At the HSE06 level, AlGeTe [R-3m] shows a calculated VBM–CBM gap of 1.26 eV. At the PBEsol level, rhombohedral Mg-La-Cu compound MgLaCu₂ [R3̄m] shows a basal-plane ρe-ph at 300 K of 18.75 μΩ-cm, a c-axis electron-phonon resistivity at 300 K of 53.70 μΩ-cm, an electron-phonon coupling constant λ of 0.462 and an electronic MFP λe (T = 300 K) of 5.250 nm. According to r2SCAN, cubic Sc-Ta-Ru compound ScTaRu₂ [Fm3̄m] has a mass per unit volume of 11.22 g/cc, a decomposition energy ΔEd (compound minus competing phases) of -58 meV per atom, a cohesive energy per atom of 6.82 eV atom⁻¹ and a density of states at the Fermi energy of 0.10 per eV per atom. According to r2SCAN, cubic Ta-Ni-Ga compound TaNiGa [F4̄3m] (at T = 600 K) has a third-order anharmonic force in classically sampled thermal configurations as a percent of the harmonic force of 17, a percent 4-phonon contribution to τ⁻¹ of heat-carrying phonons of 7 and a coherences' conductivity κC as a percentage of total lattice thermal conductivity of 1.